Q: What does DFT-r2SCAN give for triclinic barium rhodium iodide (BaRhI6) (space group #2) (ISPIN = 1)?
A: The ρ is 4.90 g/cm³ and the cohesive energy Ec is 2.79 eV atom⁻¹.

Task: estimate the DFT-r2SCAN result for orthorhombic Mg-Ir-Al compound MgIr2Al3 (space group #65).
Answer: n(Ir 5d) per atom summed over filled states 8.3, occupied Ir 5d band centre relative to EF -3.50 eV, n(Al 3p) per atom summed over filled states 2.1 and occupied Al 3p band centre relative to EF -4.11 eV